Simulation summary

Within r2SCAN+rVV10 shifted to the HSE06 gap, Na2Tl2P2S6 (C2/m) is found to have a n (E ∥ a, λ = 589 nm) of 2.33, a RI at 589 nm (along b) of 2.47 and a n(589 nm, E ⊥ ab) of 2.49.
Within r2SCAN shifted to the HSE06 gap, K2Sb2(SO4)F6 (P21/c) is found to have a n at 589 nm along the indicatrix axis 35° from the crystallographic c axis of 1.58, a RI at 589 nm (along b) of 1.66 and a refractive index for 589 nm light polarised at an angle of 49° to the a-axis of 1.66.
Within r2SCAN+rVV10 shifted to the HSE06 gap, Cs2RbUS4 (cesium rubidium uranium sulfide) (P2/m) is found to have a refractive index for 589 nm light polarised at an angle of 51° to the a-axis of 2.08, a RI at 589 nm (along b) of 2.27 and a n at 589 nm along the indicatrix axis 32° from the crystallographic c axis of 2.35.
Within r2SCAN+U shifted to the HSE06 gap, TlCrMoF6 (thallium chromium molybdenum fluoride) (C2/c) is found to have a RI at 589 nm (close to the ab-plane normal) of 1.57, a refractive index for 589 nm light polarised at an angle of 4° to the a-axis of 1.58 and a RI at 589 nm (along b) of 1.59.
Within r2SCAN shifted to the HSE06 gap, aluminium orthovanadate (P2/c) is found to have a RI at 589 nm (along b) of 2.49, a refractive index for 589 nm light polarised at an angle of 33° to the a-axis of 2.76 and a n at 589 nm along the indicatrix axis 33° from the crystallographic c axis of 2.81.
Na5FeCl8 (sodium iron chloride) (Cmmm) was studied in r2SCAN+U+rVV10 shifted to the HSE06 gap, where its n (E ∥ a, λ = 589 nm) equals 1.74, its RI at 589 nm (along b) equals 1.72 and its refractive index for 589 nm light polarised parallel to the c-axis equals 1.75.
NaPb2CrCl8 (sodium lead chromium chloride) (P2/m) was studied in r2SCAN+U+rVV10 shifted to the HSE06 gap, where its RI at 589 nm (along b) equals 2.04, its refractive index for 589 nm light polarised at an angle of 41° to the a-axis equals 2.06 and its n at 589 nm along the indicatrix axis 40° from the crystallographic c axis equals 2.06.
Within r2SCAN shifted to the HSE06 gap, monazite-type strontium chromate(VI) is found to have a RI at 589 nm (along b) of 2.06, a RI at 589 nm (close to the ab-plane normal) of 2.08 and a refractive index for 589 nm light polarised at an angle of 6° to the a-axis of 2.15. Experimentally, SrCrO4 (P21/c) has a refractive index of 2.01.
RbEuMo2O8 (rubidium europium molybdenum oxide) (P4/nnc) was studied in r2SCAN shifted to the HSE06 gap, where its refractive index perpendicular to the c axis at 589 nm equals 1.95 and its refractive index for 589 nm light polarised parallel to the c-axis equals 1.98.
barium tetrafluoroborate (R-3m) was studied in r2SCAN shifted to the HSE06 gap, where its refractive index perpendicular to the c axis at 589 nm equals 1.41 and its refractive index for 589 nm light polarised parallel to the c-axis equals 1.42.
URuS3 (Pnma) was studied in r2SCAN shifted to the HSE06 gap, where its n (E ∥ a, λ = 589 nm) equals 4.98, its RI at 589 nm (along b) equals 4.50 and its refractive index for 589 nm light polarised parallel to the c-axis equals 3.58.
Within r2SCAN shifted to the HSE06 gap, DyO8RbSe2 (P-3) is found to have a refractive index perpendicular to the c axis at 589 nm of 1.63 and a refractive index for 589 nm light polarised parallel to the c-axis of 1.65.